r2SCAN+rVV10 predicts that glassy hafnium strontium aluminum oxynitride (Sr/(Hf+Sr+Al) = 0.19, Al/(Hf+Sr+Al) = 0.06, N/(N+O) = 0.28) (remark: a learned potential made the glass) has a harmonic c_V at 500 K of 0.326 J g⁻¹ K⁻¹ and a harmonic c_V at 600 K of 0.336 J g⁻¹ K⁻¹.